Calculated properties

* tetragonal Ca5Pd2In (I4/mcm): DFT (r2SCAN) quadrupole coupling size (In) 19.8 MHz, highest NQR line (In) 3.30 MHz
* tetragonal La2PdAl4Ge2 (I4/mmm): DFT (r2SCAN) quadrupole coupling size (Pd) 17.0 MHz, highest NQR line (Pd) 5.11 MHz, field gradient Vzz (Al) 3.38 ×10²¹ V/m², field gradient's asymmetry (Al) 0.53, quadrupole coupling size (Al) 12.0 MHz, highest NQR line (Al) 3.42 MHz
* orthorhombic MnThSe3 (Cmcm): DFT (r2SCAN) quadrupole coupling size (Th) 1302 MHz, highest NQR line (Th) 373 MHz
* orthorhombic Mg2Au8In (Immm): DFT (r2SCAN) quadrupole coupling size (In) 246 MHz, highest NQR line (In) 40.9 MHz
* tetragonal LiBe2AlSe4 (I-42m): DFT (r2SCAN) quadrupole coupling size (Be) 0.125 MHz, highest NQR line (Be) 0.063 MHz, field gradient Vzz (Al) -1.04 ×10²¹ V/m², field gradient's asymmetry (Al) 0.00, quadrupole coupling size (Al) 3.68 MHz, highest NQR line (Al) 1.10 MHz
* trigonal RbCaInCl6 (P-31c): r2SCAN+rVV10 quadrupole coupling size (Ca) 0.764 MHz, highest NQR line (Ca) 0.164 MHz, field gradient Vzz (In) -0.46 ×10²¹ V/m², field gradient's asymmetry (In) 0.00, quadrupole coupling size (In) 8.53 MHz, highest NQR line (In) 1.42 MHz
* CuIn2Se4 (C2/m): r2SCAN+rVV10 quadrupole coupling size (In) 189 MHz, highest NQR line (In) 31.4 MHz
* rhombohedral Zr2ZnGa3 (R-3m): DFT (r2SCAN) quadrupole coupling size (Zn) 7.96 MHz, highest NQR line (Zn) 2.39 MHz, field gradient Vzz (Ga) 4.85 ×10²¹ V/m², field gradient's asymmetry (Ga) 0.62, quadrupole coupling size (Ga) 20.0 MHz, highest NQR line (Ga) 10.6 MHz